Compound & Space group & Method & Remark & Result \\
\hline
barium aluminum selenide BaAl$_{4}$Se$_{7}$ & C2/c, monoclinic & MACE-MPA-0 (machine-learned potential) & - & conventional cell volume 1419 Å³; number of formula units Z 4 \\
Zr3Ni2PdZn3 & P-62m & DFT-r2SCAN & - & conventional cell volume (9 atoms) 144.1 Å³ \\
CaY$_{2}$S$_{2}$F$_{4}$ & I4/mmm, tetragonal & DFT-r2SCAN & - & conventional cell volume (Z = 2) 274.7 Å³ \\
magnesium titanium molybdenum oxide MgTiMo$_{2}$O$_{6}$ & Imm2, orthorhombic & DFT-HSE06 & - & conventional cell volume 226.6 Å³; number of atoms in the cell 20; volume per atom 11.33 Å³ \\
gallium aluminum sulfide GaAlS$_{3}$ & Cm, monoclinic & DFT-PBEsol & - & conventional cell volume (Z = 4) 378.4 Å³; volume per atom 18.92 Å³ \\
praseodymium europium ruthenium hydride PrEuRuH$_{6}$ & F-43m, cubic & DFT-r2SCAN & - & conventional cell volume (36 atoms) 407.9 Å³ \\
BaSrTa2O6 & Fm-3m & DFT-r2SCAN & - & conventional cell volume (40 atoms) 536.4 Å³ \\
tin oxide SnO$_{2}$ & Fd-3m, cubic & SevenNet-l3i5 (machine-learned potential) & - & conventional cell volume 739.1 Å³; number of atoms in the cell 48 \\
barium vanadium chloride BaVCl$_{6}$ & R-3, rhombohedral & DFT-PBEsol & - & conventional cell volume (hexagonal axes, Z = 3) 562.4 Å³ \\
lead tin magnesium sulfide Pb$_{2}$SnMgS$_{4}$ & P-1, triclinic & PET-OMAD-S (machine-learned potential) & - & conventional cell volume 184.9 Å³; number of atoms in the cell 8 \\
sodium chromium niobium oxide NaCrNbO$_{5}$ & C2/c, monoclinic & PBE+U & - & conventional cell volume (32 atoms) 441.0 Å³ \\
lead hafnium tin oxide Pb$_{2}$HfSnO$_{6}$ & P4/mmm, tetragonal & DFT (LDA) & - & conventional cell volume (10 atoms) 133.2 Å³ \\
FePdOSe & Pm, monoclinic & DFT (LDA) & - & conventional cell volume (8 atoms) 102.5 Å³ \\
La$_{4}$BiO$_{4}$I & P4/mmm, tetragonal & DFT-HSE06 & - & conventional cell volume 234.9 Å³; number of atoms in the cell 10 \\
strontium magnesium phosphide Sr$_{2}$MgP$_{2}$ & Ibam, orthorhombic & DFT-HSE06 & - & conventional cell volume (20 atoms) 530.6 Å³ \\
KLiMn$_{5}$Cu$_{2}$As$_{5}$ & P4/nmm, tetragonal & DFT-r2SCAN & - & conventional cell volume 536.5 Å³; number of formula units Z 2; volume per atom 19.16 Å³ \\
ScTa3S6 & P6322 & DFT-HSE06 & - & conventional cell volume 371.6 Å³; number of atoms in the cell 20; volume per atom 18.58 Å³ \\
MgSnSe2 & C2/m & DFT-r2SCAN & - & conventional cell volume 386.3 Å³; number of atoms in the cell 16; volume per atom 24.15 Å³ \\
1T-PtS2 & P-3m1 & PET-MAD-S 1.6+D3(BJ) (machine-learned potential) & - & conventional cell volume (3 atoms) 55.57 Å³ \\
LiSrCaMg$_{2}$ScN$_{4}$ & P2$_{1}$/m, monoclinic & DFT-r2SCAN & - & conventional cell volume (Z = 4) 552.8 Å³; volume per atom 13.82 Å³ \\
Sn$_{4}$CdSe$_{2}$Te$_{3}$ & R3m, rhombohedral & PET-OMAD-S (machine-learned potential) & - & conventional cell volume (hexagonal axes, 30 atoms) 845.8 Å³ \\
SiO$_{2}$ & Cc, monoclinic & non-SCC DFTB (tight binding) & - & conventional cell volume (24 atoms) 343.3 Å³ \\
Ti-Fe-Cu-Al compound Ti$_{3}$FeCu$_{2}$Al$_{3}$ & P-62m, hexagonal & DFT-r2SCAN & - & conventional cell volume (Z = 1) 129.6 Å³ \\
LaAg2Zn2 & Fmmm & GAM & doubtful: it relaxed to a cell whose proportions differ from the given one's by over 8% & conventional cell volume 454.4 Å³; number of formula units Z 4 \\
Ta-Ru compound Ta$_{2}$Ru & I4/mcm, tetragonal & DFT-r2SCAN & - & conventional cell volume (Z = 4) 205.8 Å³; volume per atom 17.15 Å³ \\
MoSe3 & Pm-3m & DFT-PBEsol & - & conventional cell volume 116.5 Å³; number of atoms in the cell 4 \\
Mg$_{8}$S$_{7}$Se & P3m1, trigonal & DFT-PBEsol & - & conventional cell volume 367.4 Å³; number of formula units Z 1 \\
monoclinic Cu$_{2}$SiS$_{3}$ & Cc, monoclinic & DFT-HSE06 & - & conventional cell volume 427.6 Å³; number of atoms in the cell 24 \\
Fe-Al compound Fe$_{8}$Al & R-3, rhombohedral & DFT-r2SCAN & - & conventional cell volume (hexagonal axes) 320.8 Å³; number of atoms in the cell 27; volume per atom 11.88 Å³ \\
sodium gallium indium chloride NaGaIn$_{2}$Cl$_{6}$ & R-3, rhombohedral & DFT (LDA) & - & conventional cell volume (hexagonal axes, 30 atoms) 709.5 Å³ \\
HfTaSi$_{2}$C$_{4}$ & P3m1, trigonal & DFT-HSE06 & - & conventional cell volume 101.0 Å³; number of atoms in the cell 8; volume per atom 12.63 Å³ \\
Ag-Pt compound AgPt$_{7}$ & R-3m, rhombohedral & SevenNet-l3i5 (machine-learned potential) & - & conventional cell volume (hexagonal axes) 381.4 Å³; number of formula units Z 3 \\